Computed values

1. orthorhombic La2Zn3Ge in Pmm2, Ag substituting for Zn (Ag_Zn) (next to 2 Ge and 1 Zn), 1 in 12: MACE-MPA-0 (machine-learned potential) substitution energy E_sub 0.26 eV